First-principles data

When the indium gallium aluminum phosphide In₃GaAlP₅ in Imm2 is calculated with SevenNet-0 (machine-learned potential), the unit cell volume is 480.4 Å³ and the number of formula units Z is 2. When the rubidium barium chloride Rb₂BaCl₄ in I4̄2d is calculated with DFT-PBE, the cell volume (28 atoms) is 913.9 Å³. We ran DFT-PBE on Ge2Sb2Te5 in Cm and found that its cell volume (Z = 2) is 579.1 Å³ and its volume per atom is 32.17 Å³. When tetragonal SnP is calculated with DFT-r2SCAN, the unit cell volume is 89.45 Å³, the number of atoms in the cell is 4 and the volume per atom is 22.36 Å³. When the barium strontium titanium oxide BaSrTi₂O₆ in I4mm is calculated with PET-OMat-S (machine-learned potential), the unit cell volume (20 atoms) is 258.6 Å³. When PdAu₂Zn intermetallic in I4̄m2 is calculated with DFT-PBEsol, the cell volume (8 atoms) is 124.0 Å³. When Nb₆PdPt intermetallic in Pm3̄ is calculated with DFT (LDA), the volume of the conventional unit cell (Z = 1) is 132.2 Å³. When AlB₂P₂As in Imm2 is calculated with PET-OMat-S+D3(BJ) (machine-learned potential), the volume of the unit cell (12 atoms) is 176.9 Å³. We ran SevenNet-0 (machine-learned potential) on CoNi2Al6 in P-3m1 and found that its unit cell volume is 134.2 Å³ and its number of formula units Z is 1. When TlGeBrF2 in P21/m is calculated with r2SCAN+rVV10, the volume of the conventional unit cell (10 atoms) is 234.1 Å³ and the volume per atom is 23.41 Å³. We ran r2SCAN+rVV10 on MgZn₂In₉As₃Se₁₂ in P1 and found that its cell volume V is 795.4 Å³ and its number of formula units Z is 1. We ran DFT-r2SCAN on Ag₈Ga intermetallic in I4/mmm and found that its cell volume (18 atoms) is 308.3 Å³. When Zn₈SSe₇ in P3m1 is calculated with DFT-r2SCAN, the conventional cell volume is 357.6 Å³, the number of formula units Z is 1 and the volume per atom is 22.35 Å³. When the cadmium zinc telluride Cd₂ZnTe₃ in I4̄m2 is calculated with PET-OMAD-S (machine-learned potential), the unit cell volume is 385.0 Å³ and the number of formula units Z is 2. We ran DFT-r2SCAN on Cs2KInH6 in Fm-3m and found that its volume of the conventional unit cell (40 atoms) is 769.2 Å³ and its volume per atom is 19.23 Å³. We ran DFT-PBEsol on KCrS₂O₈ in P3̄ and found that its cell volume V is 158.3 Å³ and its number of formula units Z is 1. We ran r2SCAN+D3(BJ) on bcc SeF₆ in Im3̄m (remark: doubtful: two programs disagree under rev-vdW-DF2) and found that its unit cell volume is 209.8 Å³ and its number of atoms in the cell is 14. When alpha-Ti in P63/mmc is calculated with DFT-PBEsol, the unit cell volume (2 atoms) is 33.46 Å³ and the volume per atom is 16.73 Å³. We ran DFT (LDA) on MgCN₂ in R3̄m and found that its unit-cell volume (hexagonal axes, 12 atoms) is 127.7 Å³. When WGeAs in C2/m is calculated with DFT-r2SCAN, the conventional cell volume is 202.4 Å³ and the number of atoms in the cell is 12. We ran DFT-HSE06 on AlSiP in R3m and found that its volume of the conventional unit cell (hexagonal axes, Z = 6) is 368.6 Å³. We ran PBE+D3(BJ) on Zr₄S₃Se₃Te₂ in Pm and found that its cell volume V is 295.1 Å³, its number of formula units Z is 1 and its volume per atom is 24.59 Å³. When HgCdTeSe in R3m is calculated with r2SCAN+rVV10, the unit cell volume (hexagonal axes, 12 atoms) is 378.8 Å³. When rock-salt PbSe in Fm3̄m is calculated with GFN1-xTB (tight binding), the conventional cell volume is 207.8 Å³ and the number of formula units Z is 4.